r²SCAN predicts that orthorhombic BiSbOS2 [Ima2] (at the lattice parameters of YBiOS2) has a lowest optical phonon at the zone centre (negative if imaginary) of -135.0 cm⁻¹, a mean electronic relative permittivity of 12.92 and a long-wavelength refractive index (mean over directions) of 3.595.
r²SCAN gives orthorhombic barium sulphate [Cmcm] a lowest optical phonon at the zone centre (negative if imaginary) of 29.51 cm⁻¹.
GGA-PBEsol gives hexagonal Ti3ZnO [P63/mmc] a lowest optical phonon at the zone centre (negative if imaginary) of -130.4 cm⁻¹.
HSE06 gives rhombohedral CaHOF [R3m] a lowest optical phonon at the zone centre (negative if imaginary) of 235.0 cm⁻¹.
GGA-PBEsol gives tetragonal Cd3SnTe4 [I-42m] (at the lattice parameters of Zn3SnTe4) a lowest optical phonon at the zone centre (negative if imaginary) of -44.40 cm⁻¹.
LDA gives tetragonal Rb2AsF5 [I4mm] a lowest optical phonon at the zone centre (negative if imaginary) of 58.95 cm⁻¹, a mean electronic relative permittivity of 2.331, a long-wavelength refractive index (mean over directions) of 1.527 and a birefringence (extraordinary less ordinary index) of -0.049.
GGA-PBEsol gives ScInN2 [R-3m] (at 4 GPa) a lowest optical phonon at the zone centre (negative if imaginary) of 141.5 cm⁻¹, a mean lattice thermal conductivity at 300 K of 14.46 W/(m K), a lattice thermal conductivity across the c axis at 300 K of 15.14 W/(m K), a lattice thermal conductivity along the c axis at 300 K of 13.09 W/(m K) and a mean lattice thermal conductivity at 300 K with a single isotope of each element of 14.47 W/(m K).
HSE06 gives cubic YLaAl4 [F-43m] (at the lattice parameters of YScAl4) a lowest optical phonon at the zone centre (negative if imaginary) of 156.7 cm⁻¹.
PET-MAD-S 1.6 (machine-learned potential) gives tetragonal TiZrSn2Bi2 [P4mm] a lowest optical phonon at the zone centre (negative if imaginary) of 60.30 cm⁻¹.
r²SCAN predicts that trigonal TiMo2Si2C5 [P3m1] has a lowest optical phonon at the zone centre (negative if imaginary) of 67.16 cm⁻¹.
GGA-PBEsol predicts that tetragonal SrTaNO2 [P4mm] has a lowest optical phonon at the zone centre (negative if imaginary) of 104.2 cm⁻¹.
HSE03 gives rhombohedral RbK4AuP2 [R-3m] a lowest optical phonon at the zone centre (negative if imaginary) of 43.47 cm⁻¹.
GGA-PBEsol gives tetragonal CaOsO4 [I41/a] a lowest optical phonon at the zone centre (negative if imaginary) of -95.36 cm⁻¹.
HSE06 predicts that trigonal BaMgZn2Ga2 [P-3m1] has a lowest optical phonon at the zone centre (negative if imaginary) of 53.52 cm⁻¹.
r²SCAN gives PbGe5 [P-4m2] (remark: metallic, and in good metals electrons carry most of the heat; the lattice part leaves out scattering by electrons, so may be too high) a lowest optical phonon at the zone centre (negative if imaginary) of 27.54 cm⁻¹, a mean lattice thermal conductivity at 300 K of 11.27 W/(m K), a lattice thermal conductivity across the c axis at 300 K of 13.96 W/(m K), a lattice thermal conductivity along the c axis at 300 K of 5.895 W/(m K) and a mean lattice thermal conductivity at 300 K with a single isotope of each element of 11.97 W/(m K).
GGA-PBEsol gives Ga4P2AsSb [P3m1] a lowest optical phonon at the zone centre (negative if imaginary) of 40.26 cm⁻¹.